First-principles data

We ran HSE06 + SOC on electron transport in Rb4H4Te2O10·10H2O in P-1 and found that its thermoelectric power (TEP) at 900 K with doping of 1e+18 per cubic centimetre is -608 uV/K, its thermoelectric power (TEP) at 900 K with doping of 1e+19 per cubic centimetre is -410 uV/K, its thermoelectric power (TEP) at 900 K with doping of 1e+20 per cubic centimetre is -219 uV/K and its thermoelectric power (TEP) at 900 K with doping of 1e+21 per cubic centimetre is -56 uV/K. When CsLaSe4 in P4/nbm is calculated with r2SCAN+rVV10, the E above hull is 11 meV per atom, the cohesive energy is 4.08 eV per atom and the calculated density is 5.17 g/cm^3. When WCo4Pt in F-43m is calculated with HSE06 hybrid DFT, the electronic density of states near the Fermi level (within about 0.2 eV) is 0.534 states/eV per atom, the degree of spin polarisation around EF is -59.68 % and the highest spin magnetic moment among all atomic sites is 2.029 Bohr magnetons. When NiSe2O5 in C2/c is calculated with HSE06 hybrid DFT, the theoretical maximum bandgap in the neighbourhood of the Fermi energy is 4.607 eV, the theoretical gap between the highest occupied and lowest unoccupied levels is 4.607 eV and the highest spin magnetic moment among all atomic sites is 1.774 Bohr magnetons.